Calculated properties

trigonal ScZrTa2Fe8 [P3m1]
functional: DFT-r2SCAN
atomic volume: 14.1 Å^3/atom

rhombohedral RbGaAl2Cl8 [R-3]
functional: r²SCAN+rVV10
distance to the convex hull: 24 meV/atom
cohesive energy of the solid: 3.63 eV per atom
ρ_calc: 2.45 g/cm^3

orthorhombic Ti2Ge3Si [C2221], neutral Si-site vacancy, Si-rich regime
functional: DFT-r2SCAN
formation energy of the unrelaxed defect: 1.94 eV
Δμ_tot: 0.0 μB

triclinic disilver dichromate [P-1], (10-1) facet, top layer O, then O and CrO, from the bulk band edges
functional: DFT-r2SCAN
surface ionization energy: 7.46 eV

Ir2Rh9Pt [P4/mmm], neutral H interstitial, 48-atom cell, from the pure elements
functional: DFT-HSE06
remark: doubtful: it includes the strain energy of another functional's geometry
defect formation energy: 0.19 eV

orthorhombic CaMgPtIn [Cmc21]
functional: DFT-r2SCAN
ε_2^inter(0.5 eV): 67
ε_2^inter(0.75 eV): 47
ε_2^inter(1 eV): 34
ε_2^inter(1.25 eV): 27
ε_2^inter(1.5 eV): 19
ε_2^inter(2 eV): 11

orthorhombic NaAg3O2 [Ibam], (010) facet, top layer half a plane of Ag, then O, from the bulk band edges
functional: DFT-HSE06
surface electron affinity (EA): 3.93 eV

tetragonal SrAu2Al2 [P4/nmm]
functional: PBEsol + spin-orbit coupling
electron-phonon coupling parameter λ_ep: 0.51
Σλ_ν/λ for the three lowest phonon branches (ν = 1–3): 37 %
SC transition temperature (Tc): 0.63 K
anisotropic superconducting transition temperature: 0.67 K
McMillan superconducting critical temperature: 0.79 K
Allen–Dynes T_c: 0.81 K